Calculated properties

DFT (r2SCAN) gives VZr2C3 in Immm a calculated band gap of 0.00 eV.

HSE06+D3(BJ) gives Ca3Sb2S4Te2 in R-3m ((0001) plane strained biaxially by -0.75%) a calculated band gap of 1.48 eV.

TPSSh predicts that TiCrNaS4 in Cm (under 5 GPa pressure) has a calculated band gap of 0.84 eV.

hybrid DFT (HSE06) gives CaCl2 in Pbcn a calculated band gap of 7.11 eV. In the lab, CaCl2 (Pnnm) shows a band gap of 10.5 eV (single crystal, XPS and quantum yield).

TM predicts that Al3Sc5 in P4/mmm has a calculated band gap of 0.00 eV.

DFT (PBEsol) gives Tl2CaI4 in C2/m a calculated band gap of 2.29 eV.

DFT (r2SCAN) predicts that NiFeSrP2 in I-4m2 has a calculated band gap of 0.00 eV.

hybrid DFT (HSE06) predicts that PaYO4 in P4/mmm has a calculated band gap of 4.13 eV.